Calculated properties

V4O3F9 in P1, No. 1 by r2SCAN+U shifted to the HSE06 gap => RI at 589 nm (vibration direction 46° from b) 1.73, refractive index at 589 nm in a direction 20° from the a axis 2.13, n(589 nm) at 42° from c 2.36
SrRb2I2Cl2 in I4/mmm, No. 139 by r2SCAN+rVV10 shifted to the HSE06 gap => RI at 589 nm (polarization ⊥ c) 1.72, refractive index along the c axis at 589 nm 1.75
PuLiSe2 in R-3m, No. 166 by r2SCAN shifted to the HSE06 gap => RI at 589 nm (polarization ⊥ c) 2.96, refractive index along the c axis at 589 nm 2.51
AgAsO3 in C2/m, No. 12 by r2SCAN shifted to the HSE06 gap => refractive index along the b axis at 589 nm 2.04, n(589 nm) at 19° from c 2.09, refractive index at 589 nm in a direction 41° from the a axis 2.15